Calculated properties

At the r2SCAN+rVV10 level, Ir4NbV3 (I4/mmm) shows a density of electronic states g(E) within roughly 0.2 eV on either side of the Fermi level of 0.992 states/eV per atom.

At the AM05 level, La4Zn2Mg (R-3m) (constrained to the La4Zn2Al lattice) shows a density of electronic states g(E) within roughly 0.2 eV on either side of the Fermi level of 1.215 states/eV per atom.

According to r2SCAN, MgScInSi (Pmmm) has a density of electronic states g(E) within roughly 0.2 eV on either side of the Fermi level of 0.448 states/eV per atom, an avg. Fermi velocity vF of 6.247 10⁵ m/s, an orientationally averaged unscreened plasma frequency of 5.915 eV and a (ρλ)_avg over directions of 11.14 10⁻¹⁶ Ω m².

At the LDA level, uranium dibismuthide (P4/nmm) (remark: not the ground state) shows a density of electronic states g(E) within roughly 0.2 eV on either side of the Fermi level of 3.303 states/eV per atom, a spin polarization P close to the Fermi level of 85.30 % and a maximum local spin moment of 1.903 Bohr magnetons. Measurements on UBi2 (P4/nmm) find an ordered moment of 2.1 μB (for U, 80 K).

At the LDA level, MgCu3B (Pm-3m) (constrained to the MgNi3B lattice) shows a density of electronic states g(E) within roughly 0.2 eV on either side of the Fermi level of 0.296 states/eV per atom.

At the PBEsol level, NbMo7 (P4/mmm) shows a density of electronic states g(E) within roughly 0.2 eV on either side of the Fermi level of 0.549 states/eV per atom.

According to r2SCAN+D3(BJ)-ATM, Mg2La2Sb2N (I4/mmm) has a density of electronic states g(E) within roughly 0.2 eV on either side of the Fermi level of 0.322 states/eV per atom.

According to PBEsol, copper monoxide (F-43m) (ε_[110] = +1.2%, uniaxial) has a density of electronic states g(E) within roughly 0.2 eV on either side of the Fermi level of 1.166 states/eV per atom, an avg. Fermi velocity vF of 2.822 10⁵ m/s, a strain energy Es of 0.242 meV atom⁻¹ and a uniaxial stress σ (positive in tension) of 0.624 GPa.

According to optB88-vdW, a (001)-oriented Ti2As surface (I4/mmm) (thickness t = 7.0 Å) has a density of electronic states g(E) within roughly 0.2 eV on either side of the Fermi level of 1.280 states/eV per atom.

At the PBEsol level, InB3Sb2As2 (Amm2) ((001) biaxial strain, ε = -1.5%) shows a density of electronic states g(E) within roughly 0.2 eV on either side of the Fermi level of 0.199 states/eV per atom, a strain energy Es of 4.115 meV atom⁻¹ and a mean in-plane stress (negative in compression) of -2.272 GPa.

At the r2SCAN level, HfTa2W3 (Amm2) shows a density of electronic states g(E) within roughly 0.2 eV on either side of the Fermi level of 0.834 states/eV per atom, an orientationally averaged unscreened plasma frequency of 6.367 eV and a (ρλ)_avg over directions of 7.285 10⁻¹⁶ Ω m².

According to LDA, RhPdNi2Si2 (P4mm) has a density of electronic states g(E) within roughly 0.2 eV on either side of the Fermi level of 0.337 states/eV per atom.

According to PBEsol, MgNiO2 (I41/amd) (+1% biaxial strain in the (001) plane) (remark: not the ground state) has a density of electronic states g(E) within roughly 0.2 eV on either side of the Fermi level of 0.270 states/eV per atom, a spin polarization P close to the Fermi level of -18.44 %, a maximum local spin moment of 1.424 Bohr magnetons, a strain energy Es of 1.847 meV atom⁻¹ and a mean in-plane stress (negative in compression) of 3.270 GPa.

According to BEEF-vdW, Ta2W3IrAl2 (P4mm) has a density of electronic states g(E) within roughly 0.2 eV on either side of the Fermi level of 0.660 states/eV per atom.

At the r2SCAN+SOC level, a (11-20)-oriented SrCaAu2Ga2 surface (P-3m1) (thickness t = 4.6 Å) (remark: doubtful) shows a density of electronic states g(E) within roughly 0.2 eV on either side of the Fermi level of 0.556 states/eV per atom.

At the optB86b-vdW level, CmCo2 (Fd-3m) (on the lattice of CmPt2) shows a density of electronic states g(E) within roughly 0.2 eV on either side of the Fermi level of 1.506 states/eV per atom, a spin polarization P close to the Fermi level of -73.45 % and a maximum local spin moment of 6.477 Bohr magnetons.